Computed values

Crystal & Symmetry & Case & Method & Remark & Result \\
\hline
CsAgCl2 & Cmcm & S on Cl's site, site 4c at 0 0.72 0.25 & r2SCAN+rVV10 with HSE06 band edges & further charges may be stable & unpaired electrons (charge 0) 1; unpaired electrons (charge -1) 0.00 \\
Ni$_2$Sc$_7$Te$_2$ & No. 44 & - & r2SCAN & metallic, and in good metals electrons carry most of the heat & bulk over shear modulus 1.96; longitudinal sound speed 5.20 km/s; transverse sound speed 2.86 km/s; mean sound speed 3.19 km/s; Debye temperature 341 K; minimum lattice thermal conductivity 0.78 W/(m K) \\